DFT results

Within DFT (r2SCAN), Cu₄GaSn in Cmcm is found to have a magnetic moment of 0.00 μB per formula unit. Within DFT (r2SCAN), Al₂C₂FeV₃ in P3m1 (remark: doubtful: the run may have ended in a false, metastable or unconverged electronic or spin state) is found to have a magnetic moment of 0.02 μB per formula unit.